Simulation summary

crystal & space group & method & result \\
\hline
Heusler InCu$_{2}$La & - & PET-OMat-S (machine-learned potential) & volume of the conventional unit cell 324.1 Å³; number of atoms in the cell 16 \\
PbMgNa$_{2}$ & P6$_{3}$/mmc & TPSS & volume of the conventional unit cell (8 atoms) 234.1 Å³ \\
Li3Zn5Ag6 & Amm2 & DFT-r2SCAN & volume of the conventional unit cell (Z = 2) 425.1 Å³ \\
Ti4GeSiC2 & P-6m2 & DFT-r2SCAN & volume of the conventional unit cell (8 atoms) 104.6 Å³ \\
Ca4Ga3Te & Cmcm & DFT-PBE & volume of the conventional unit cell (Z = 4) 906.2 Å³; volume per atom 28.32 Å³ \\
NiAs-type MoN & P63/mmc & PET-MAD-S 1.6 (machine-learned potential) & volume of the conventional unit cell (Z = 2) 40.14 Å³ \\
Y3NbO7 & Cmcm & DFT-r2SCAN & volume of the conventional unit cell (44 atoms) 574.0 Å³ \\
Rh$_{6}$AlHf$_{2}$Sc$_{3}$ & Immm & DFT-r2SCAN & volume of the conventional unit cell 390.4 Å³; number of atoms in the cell 24 \\